1. InLuPd in P-62m, No. 189: r²SCAN cell volume V 186.5 Å³, number of atoms in the cell 9
2. PbS3Sn2 in P-3m1, No. 164: optPBE-vdW cell volume V (Z = 1) 156.9 Å³